| compound | space group | case | method | remark | result | expt. |
|---|---|---|---|---|---|---|
| TiMnO3 | #167 | - | r²SCAN+U | - | electric field gradient V_zz at Mn 9.62 ×10²¹ V/m²; asymmetry parameter of the electric field gradient at Mn 0.02; modulus of the manganese nuclear quadrupole coupling e²Qq/h 76.8 MHz; highest zero-field quadrupole resonance frequency of the Mn nuclei 23.0 MHz; electric field gradient V_zz at Ti 0.45 ×10²¹ V/m²; asymmetry parameter of the electric field gradient at Ti 0.10 | - |
| Ni3Pd | #12 | non-spin-polarized | DFT-LDA | doubtful: the average over energy may be far from the value at the Fermi level itself, and can even change the other way | D(E) averaged from about 0.2 eV below to about 0.2 eV above E_F 2.937 states/eV per atom | - |
| InPt3 | #139 | - | r2SCAN meta-GGA | - | shear modulus 53.0 GPa; elastic modulus (E) 147 GPa; Poisson's ratio σ 0.39; density 17.9 g/cm^3; bulk modulus of elasticity 215 GPa; universal anisotropy factor A_U 0.91 | InPt3 (yixunite, Pm-3m): density 18.33 g/cm³ (given as specific gravity) |
| CsRb2VO4 | Pmn21 | - | HSE06 hybrid DFT | - | calculated minimum direct band gap 4.98 eV; calculated energy gap including spin-orbit interaction 4.98 eV | - |
| GaNiAgF6 | #163 | at a temperature of 600 K | r²SCAN+U | - | frequency at 50% cumulative lattice thermal conductivity for 100 nm grains 54 cm^-1; frequency at 90% cumulative lattice thermal conductivity for 100 nm grains 230 cm^-1 | - |
| wurtzstannite CdCu2GeS4 | - | - | r²SCAN's bands fitted to HSE06's (with spin-orbit coupling) | - | E_g used (HSE06+SOC) 1.71 eV | - |
| YOBr/WTeS van der Waals heterostructure | - | - | r²SCAN+rVV10 with HSE06 band edges | - | conduction band discontinuity ΔE_c (positive if higher in YOBr) 2.25 eV | - |
| interface of In0.5Ga0.5As with In0.3125Ga0.6875As grown on InP(001) | - | - | HSE06 with spin–orbit coupling | - | valence band discontinuity ΔE_v (positive if higher in In0.5Ga0.5As) -0.0705 eV; calculated bandgap of In0.5Ga0.5As 0.652 eV; calculated bandgap of In0.3125Ga0.6875As 0.589 eV | - |